Computed values

Q: What does PBEsol give for alpha-AlF3 (R-3c, no. 167)?
A: The lattice parameter a is 4.946 Å, the cell parameter along the c axis is 12.51 Å, the volumetric mass density is 3.157 g/cc, the mean NN distance is 1.808 Å and the mean bond length at the Al site for 6-fold coordination is 1.808 Å.
In experiments on it, a = 4.925, c = 12.448 Å (VF3 type) and the density is 3.07 g/cm³ (288 to 298 K).